Calculated properties

| compound | space group | functional | result |
|---|---|---|---|
| MgPdAuZn₅ | C2/m | PET-MAD-S 1.6 (machine-learned potential) | cell volume V (32 atoms) 496.7 Å³ |
| B2 ScIr | - | r2SCAN | unit cell volume 33.14 Å³; number of atoms in the cell 2 |
| wurtz-stannite Ag₂CdSiS₄ | - | PET-OMAD-S (machine-learned potential) | conventional cell volume 344.2 Å³; number of formula units Z 2 |
| PbMgBiH | P4/nmm | HSE06 | unit cell volume 184.4 Å³; number of atoms in the cell 8 |
| KGeH3 | R3m | PET-OMAD-S (machine-learned potential) | unit cell volume (hexagonal axes, Z = 3) 250.2 Å³; volume per atom 16.68 Å³ |
| La6RhPt2 | P21/c | r2SCAN | volume of the unit cell (Z = 2) 563.4 Å³ |
| Cd₂SrWO₆ | C2/m | PBEsol | conventional cell volume (20 atoms) 273.7 Å³ |
| SeO₂ (selenium dioxide) | Fdd2 | TM | unit-cell volume 323.1 Å³; number of atoms in the cell 24 |
| SrHfPd₂ | P4/mmm | PBEsol | volume of the conventional unit cell (4 atoms) 84.63 Å³; volume per atom 21.16 Å³ |
| VW8Mo4 | R-3m | PET-OMat-S (machine-learned potential) | volume of the unit cell (hexagonal axes, Z = 3) 617.4 Å³ |
| CrNbI6 | Cm | r2SCAN+U+rVV10 | unit cell volume 581.8 Å³; number of atoms in the cell 16 |
| spinel zirconium(IV) nitride | - | PET-MAD-S 1.6+D3(BJ) (machine-learned potential) | volume of the conventional unit cell 752.6 Å³; number of atoms in the cell 56 |